orthorhombic CrAg<sub>2</sub>O<sub>4</sub>; DFT-r2SCAN; average on-site IFC (Ag) 58 N/m; average on-site IFC (Cr) 868 N/m; average on-site IFC (O) 226 N/m
VK<sub>3</sub>S<sub>4</sub> in Pnma; r2SCAN+rVV10; average on-site IFC (K) 32 N/m; average on-site IFC (V) 409 N/m; average on-site IFC (S) 122 N/m
FeMg<sub>4</sub>O<sub>5</sub> in P-1; r2SCAN+U; average on-site IFC (Mg) 183 N/m; average on-site IFC (Fe) 182 N/m; average on-site IFC (O) 187 N/m
ZnHgSeS in R3m; r2SCAN+rVV10; average on-site IFC (Hg) 76 N/m; average on-site IFC (Zn) 98 N/m; average on-site IFC (Se) 127 N/m; average on-site IFC (S) 131 N/m
KNa3WO5 in C2/m; DFT-r2SCAN; average on-site IFC (K) 40 N/m; average on-site IFC (Na) 74 N/m; average on-site IFC (W) 821 N/m; average on-site IFC (O) 220 N/m
Al<sub>2</sub>MgS<sub>4</sub> in Pnma; DFT-r2SCAN; average on-site IFC (Mg) 78 N/m; average on-site IFC (Al) 178 N/m; average on-site IFC (S) 152 N/m
Rb<sub>2</sub>Te<sub>2</sub> in Pbam; r2SCAN+rVV10; average on-site IFC (Rb) 28 N/m; average on-site IFC (Te) 60 N/m
Ga<sub>4</sub>Sb<sub>3</sub>As in I-42m; r2SCAN+rVV10; average on-site IFC (Ga) 135 N/m; average on-site IFC (Sb) 159 N/m; average on-site IFC (As) 164 N/m
SiSeS in Ima2; r2SCAN+rVV10; average on-site IFC (Si) 289 N/m; average on-site IFC (Se) 156 N/m; average on-site IFC (S) 175 N/m
perovskite IrCaO<sub>3</sub>; DFT-r2SCAN; average on-site IFC (Ca) 136 N/m; average on-site IFC (Ir) 505 N/m; average on-site IFC (O) 192 N/m
Hg<sub>2</sub>MgS<sub>3</sub> in Cmc2<sub>1</sub>; r2SCAN+rVV10; average on-site IFC (Mg) 112 N/m; average on-site IFC (Hg) 70 N/m; average on-site IFC (S) 120 N/m
ZrGeSb in P4/nmm; DFT-r2SCAN; average on-site IFC (Zr) 174 N/m; average on-site IFC (Ge) 106 N/m; average on-site IFC (Sb) 115 N/m